Computed values

DFT-r2SCAN run on cubic LaScAl2 (space group No. 225) finished: unit cell volume (Z = 4) = 372.5 Å³, volume per atom = 23.28 Å³
r2SCAN+U run on monoclinic Ga2CrO5 (space group No. 15) finished: unit cell volume (Z = 4) = 313.6 Å³
MS2 run on rock-salt sodium iodide finished: unit-cell volume = 267.9 Å³, number of formula units Z = 4
HSE06+D3(BJ) run on monoclinic C18H10Cl2Sb2O4 (space group No. 14) finished: unit cell volume (Z = 2) = 844.4 Å³, volume per atom = 11.73 Å³
DFT-r2SCAN run on Lu6Cu23 (space group Fm-3m) finished: volume of the unit cell (116 atoms) = 1683 Å³, volume per atom = 14.51 Å³
PET-MAD-S 1.6 (machine-learned potential) run on bct Si (space group I4/mmm) finished: cell volume V = 170.7 Å³, number of atoms in the cell = 8
DFT-PBEsol run on Zn2Si2As3Sb (space group C2) finished: cell volume = 363.7 Å³, number of formula units Z = 2
DFT-PBEsol run on cubic potassium tantalate finished: unit cell volume (5 atoms) = 63.53 Å³
DFT-r2SCAN run on monoclinic In6Se7 (space group No. 11) finished: volume of the unit cell = 686.4 Å³, number of formula units Z = 2
MACE-MPA-0 (machine-learned potential) run on tetragonal Mg4Au5Al (space group No. 123) finished: conventional cell volume = 176.5 Å³, number of atoms in the cell = 10
DFT-r2SCAN run on Hf3O5 (space group P-1) finished: unit cell volume (Z = 10) = 976.8 Å³
DFT-r2SCAN run on hexagonal Y2CuSi3 (space group No. 191) finished: volume of the unit cell (12 atoms) = 224.4 Å³
DFT-PBEsol run on trigonal HfNbCN (space group No. 156) finished: unit cell volume = 44.78 Å³, number of atoms in the cell = 4, volume per atom = 11.19 Å³
DFT-PBEsol run on orthorhombic SnTeO5 (space group No. 38) finished: cell volume (14 atoms) = 198.2 Å³, volume per atom = 14.16 Å³
SCAN+rVV10 run on monoclinic Pt3TeS5 (space group No. 8) finished: conventional cell volume = 358.2 Å³, number of atoms in the cell = 18
DFT-PBE run on orthorhombic Sc3ReC4 (space group No. 71) finished: unit cell volume = 187.2 Å³, number of atoms in the cell = 16